| Compound | Symmetry | Functional | Result | measured |
|---|---|---|---|---|
| monoclinic Ba<sub>2</sub>ScNpO<sub>6</sub> | C2/m, No. 12 | r²SCAN | energy above the convex hull 0.0 meV per atom; cohesive energy (E<sub>coh</sub>) 6.42 eV atom⁻¹; crystal density 7.11 g/cm³; heat of formation with spin-orbit effects included -3.491 eV atom⁻¹ | - |
| monoclinic Ba<sub>3</sub>SrN<sub>2</sub>F<sub>2</sub> | Cm, No. 8 | r²SCAN | energy above the convex hull 3 meV per atom; cohesive energy (E<sub>coh</sub>) 4.39 eV atom⁻¹; crystal density 5.37 g/cm³ | - |
| monoclinic FeO(SO<sub>4</sub>) | C2/c, No. 15 | r2SCAN+U | energy above the convex hull 159 meV per atom; crystal density 3.42 g/cm³ | - |
| trigonal KAgPdF<sub>6</sub> | P312, No. 149 | r²SCAN | energy above the convex hull 38 meV per atom; cohesive energy (E<sub>coh</sub>) 3.30 eV atom⁻¹; crystal density 3.90 g/cm³ | - |
| monoclinic V<sub>3</sub>OF<sub>11</sub> | Pc, No. 7 | r2SCAN+U+rVV10 | energy above the convex hull 2 meV per atom; crystal density 3.46 g/cm³ | - |
| monoclinic KCu<sub>3</sub>F<sub>8</sub> | C2/m, No. 12 | r²SCAN | energy above the convex hull 27 meV per atom; cohesive energy (E<sub>coh</sub>) 3.64 eV atom⁻¹; crystal density 4.23 g/cm³ | - |
| monoclinic AgAmBr<sub>6</sub> | C2/m, No. 12 | r2SCAN+rVV10 | energy above the convex hull 89 meV per atom; cohesive energy (E<sub>coh</sub>) 2.78 eV atom⁻¹; crystal density 5.51 g/cm³; heat of formation with spin-orbit effects included -0.981 eV atom⁻¹ | - |
| C10H16Li4N2O10 | P-1 | r2SCAN+rVV10 | energy above the convex hull 122 meV per atom; cohesive energy (E<sub>coh</sub>) 4.64 eV atom⁻¹; crystal density 1.67 g/cm³ | - |
| monoclinic PbCdCl<sub>4</sub> | C2/m, No. 12 | r2SCAN+rVV10 | energy above the convex hull 59 meV per atom; cohesive energy (E<sub>coh</sub>) 3.00 eV atom⁻¹; crystal density 4.69 g/cm³; heat of formation with spin-orbit effects included -1.335 eV atom⁻¹ | - |
| orthorhombic RaZnOS | Cmcm, No. 63 | r²SCAN | energy above the convex hull 0.0 meV per atom; cohesive energy (E<sub>coh</sub>) 4.15 eV atom⁻¹; crystal density 6.80 g/cm³; heat of formation with spin-orbit effects included -1.970 eV atom⁻¹ | - |
| YIn3Se6 | P21/m | r2SCAN+rVV10 | energy above the convex hull 26 meV per atom; cohesive energy (E<sub>coh</sub>) 3.88 eV atom⁻¹; crystal density 6.11 g/cm³ | - |
| triclinic LiMn<sub>3</sub>Ti<sub>2</sub>O<sub>10</sub> | P1, No. 1 | r2SCAN+U | energy above the convex hull 78 meV per atom; crystal density 3.98 g/cm³ | - |
| LaY3Se6 | P21/m | r2SCAN+rVV10 | energy above the convex hull 0.0 meV per atom; cohesive energy (E<sub>coh</sub>) 5.60 eV atom⁻¹; crystal density 5.42 g/cm³ | - |
| cubic HfGeF<sub>6</sub> | Fm-3m, No. 225 | r²SCAN | energy above the convex hull 116 meV per atom; cohesive energy (E<sub>coh</sub>) 5.19 eV atom⁻¹; crystal density 3.98 g/cm³; heat of formation with spin-orbit effects included -3.249 eV atom⁻¹ | - |
| cubic Cr<sub>2</sub>FeAl | F-43m, No. 216 | r²SCAN | energy above the convex hull 177 meV per atom; cohesive energy (E<sub>coh</sub>) 3.79 eV atom⁻¹; crystal density 6.16 g/cm³ | - |
| BaMgIrO6 | P312 | r²SCAN | energy above the convex hull 162 meV per atom; cohesive energy (E<sub>coh</sub>) 4.73 eV atom⁻¹; crystal density 5.55 g/cm³; heat of formation with spin-orbit effects included -1.638 eV atom⁻¹ | - |
| tetragonal Ag<sub>4</sub>CuF<sub>6</sub> | P4/mnc, No. 128 | r2SCAN+U | energy above the convex hull 50 meV per atom; crystal density 6.72 g/cm³ | - |
| rhombohedral Ca<sub>2</sub>AcUO<sub>6</sub> | R3, No. 146 | r2SCAN+U | energy above the convex hull 43 meV per atom; crystal density 6.66 g/cm³ | - |
| rhombohedral KGaAl<sub>2</sub>Br<sub>8</sub> | R-3, No. 148 | r2SCAN+rVV10 | energy above the convex hull 23 meV per atom; cohesive energy (E<sub>coh</sub>) 3.22 eV atom⁻¹; crystal density 3.44 g/cm³ | - |
| cubic Tl<sub>2</sub>NiVF<sub>6</sub> | Fm-3m, No. 225 | r2SCAN+U | energy above the convex hull 47 meV per atom; crystal density 7.40 g/cm³; heat of formation with spin-orbit effects included -2.352 eV atom⁻¹ | - |
| monoclinic BaSr<sub>3</sub>P<sub>2</sub>Br<sub>2</sub> | Cm, No. 8 | r2SCAN+rVV10 | energy above the convex hull 7 meV per atom; cohesive energy (E<sub>coh</sub>) 4.09 eV atom⁻¹; crystal density 3.95 g/cm³ | - |
| monoclinic HgC<sub>4</sub>N<sub>3</sub>H<sub>5</sub>Cl<sub>2</sub> | P2<sub>1</sub>/m, No. 11 | r2SCAN+rVV10 | energy above the convex hull 184 meV per atom; cohesive energy (E<sub>coh</sub>) 4.27 eV atom⁻¹; crystal density 3.37 g/cm³; heat of formation with spin-orbit effects included -0.246 eV atom⁻¹ | - |
| cubic Cs<sub>2</sub>PuCl<sub>6</sub> | Fm-3m, No. 225 | r2SCAN+rVV10 | energy above the convex hull 25 meV per atom; cohesive energy (E<sub>coh</sub>) 3.79 eV atom⁻¹; crystal density 4.20 g/cm³; heat of formation with spin-orbit effects included -2.364 eV atom⁻¹ | Cs2PuCl6 (P-3m1): formation enthalpy -466.9 kcal/mol (298 K, solution calorimetry) |
| RbK3S2 | P-4m2 | r2SCAN+rVV10 | energy above the convex hull 17 meV per atom; cohesive energy (E<sub>coh</sub>) 2.88 eV atom⁻¹; crystal density 2.14 g/cm³ | - |
| CaFe3N3 | P21/m | r²SCAN | energy above the convex hull 0.0 meV per atom; cohesive energy (E<sub>coh</sub>) 4.82 eV atom⁻¹; crystal density 5.08 g/cm³ | - |
| triclinic C<sub>12</sub>H<sub>18</sub>N<sub>4</sub>O | P-1, No. 2 | r2SCAN+rVV10 | energy above the convex hull 176 meV per atom; cohesive energy (E<sub>coh</sub>) 4.59 eV atom⁻¹; crystal density 1.35 g/cm³ | - |
| trigonal AcAlMoO<sub>6</sub> | P312, No. 149 | r²SCAN | energy above the convex hull 53 meV per atom; cohesive energy (E<sub>coh</sub>) 6.27 eV atom⁻¹; crystal density 6.20 g/cm³; heat of formation with spin-orbit effects included -2.960 eV atom⁻¹ | - |
| monoclinic Na<sub>2</sub>LiPdF<sub>6</sub> | P2<sub>1</sub>/c, No. 14 | r²SCAN | energy above the convex hull 18 meV per atom; cohesive energy (E<sub>coh</sub>) 3.76 eV atom⁻¹; crystal density 3.93 g/cm³ | - |
| monoclinic KPb<sub>2</sub>BiCl<sub>8</sub> | P2/m, No. 10 | r2SCAN+rVV10 | energy above the convex hull 65 meV per atom; cohesive energy (E<sub>coh</sub>) 3.16 eV atom⁻¹; crystal density 4.14 g/cm³; heat of formation with spin-orbit effects included -1.394 eV atom⁻¹ | - |
| monoclinic Ba<sub>4</sub>FeNbO<sub>8</sub> | P2<sub>1</sub>/c, No. 14 | r2SCAN+U | energy above the convex hull 0.0 meV per atom; crystal density 5.81 g/cm³ | - |
| monoclinic Ba<sub>3</sub>Cu<sub>2</sub>Al<sub>2</sub>F<sub>16</sub> | P2<sub>1</sub>, No. 4 | r2SCAN+U | energy above the convex hull 0.0 meV per atom; crystal density 4.82 g/cm³ | - |
| monoclinic Li<sub>4</sub>Cr<sub>3</sub>Ti<sub>5</sub>O<sub>16</sub> | Cm, No. 8 | r2SCAN+U | energy above the convex hull 14 meV per atom; crystal density 4.03 g/cm³ | - |